First-principles data

| compound | symmetry | theory | remark | result |
|---|---|---|---|---|
| Ba₂MoO₅ | Pna2₁, #33 | r²SCAN | signs depend on the cell's orientation | EO coefficient r33 7.80 pm/V; EO coefficient r13 2.82 pm/V; EO coefficient r23 2.55 pm/V; EO coefficient r42 0.69 pm/V; EO coefficient r51 0.30 pm/V |
| BCl₂O₃RbZn₂ | R32, #155 | r²SCAN | signs depend on the cell's orientation | EO coefficient r11 0.52 pm/V; EO coefficient r41 -0.08 pm/V |
| Bi₆HfO₁₆P₂ | C2, #5 | r²SCAN | signs depend on the cell's orientation | EO coefficient r43 3.69 pm/V; EO coefficient r32 2.91 pm/V; EO coefficient r61 1.77 pm/V; EO coefficient r22 1.48 pm/V; EO coefficient r52 -0.60 pm/V; EO coefficient r41 0.38 pm/V |
| Au₂F₈Sr | I422, #97 | r²SCAN | signs depend on the cell's orientation | EO coefficient r41 -0.62 pm/V |
| As₂LaO₂YZn₂ | P4mm, #99 | r²SCAN | signs depend on the cell's orientation | EO coefficient r33 -1.70 pm/V; EO coefficient r13 0.75 pm/V; EO coefficient r51 -0.10 pm/V |
| YSiF7 | P21 | r²SCAN | signs depend on the cell's orientation | EO coefficient r41 -0.07 pm/V; EO coefficient r22 -0.07 pm/V |
| Ga₂SiTe | I4̄2d, #122 | r2SCAN and r2SCAN+rVV10 | signs depend on the cell's orientation | EO coefficient r41 3.67 pm/V; EO coefficient r63 3.67 pm/V |
| SrMg3SnN4 | Cm | r²SCAN | signs depend on the cell's orientation | EO coefficient r51 0.74 pm/V; EO coefficient r42 0.63 pm/V; EO coefficient r13 0.38 pm/V; EO coefficient r23 -0.10 pm/V |
| PdF4 | Fdd2 | r²SCAN | signs depend on the cell's orientation | EO coefficient r51 5.63 pm/V; EO coefficient r13 4.42 pm/V; EO coefficient r42 3.89 pm/V; EO coefficient r23 3.19 pm/V; EO coefficient r33 -1.34 pm/V |